We ran DFT (r2SCAN) on RbPbNbO4 [P2_1/m] and found that its formation energy per atom is -2.2 eV/atom.

When Cu3NbSe3S [R3m] is calculated with DFT (r2SCAN), the formation energy per atom is -0.6 eV/atom.

We ran rVV10 on stannite Cu2ZnGeSe4 [I-42m] and found that its formation energy per atom is -0.3 eV/atom.

When C8H24N7Ta [C2/m] is calculated with r2SCAN+rVV10, the formation energy per atom is -0.1 eV/atom.